{"compound": "SrSnSi3O9", "space_group": "P-6c2", "method": "r²SCAN", "enthalpy of formation [eV per atom]": -2.87}
{"compound": "Ra4SrTe5", "space_group": "R-3m", "method": "GGA-PBEsol", "enthalpy of formation [eV per atom]": -1.66}
{"compound": "CsCrI3", "space_group": "Pbcn", "method": "r²SCAN+U+rVV10", "enthalpy of formation [eV per atom]": -1.08}
{"compound": "SrAlF5", "space_group": "P2_1/c", "method": "r²SCAN", "enthalpy of formation [eV per atom]": -4.06}